First-principles data

| Formula | Symmetry | Theory | Remark | Result |
|---|---|---|---|---|
| TiVGeC | P63mc | r2SCAN with spin–orbit coupling | - | orbital moment μL of V for spins parallel to the c axis -0.002 μB; μ_orb of V (spins ∥ a) -0.006 μB |
| Ag2CdSiSe2Te2 | C2 | SevenNet-0+D3(BJ) (machine-learned potential) | - | average volume per atom 27.6 Å³ per atom |
| amorphous Sb24Ge16Se60 | - | r2SCAN with HSE06's shift | a learned potential made the glass | refractive index n at λ = 1550 nm 3.030 |
| WSe2/CdI2 van der Waals heterostructure | - | r2SCAN+rVV10 with HSE06 band edges | this method failed a lab check: barrier for holes | valence-band edge of CdI2 above that of WSe2 -1.43 eV |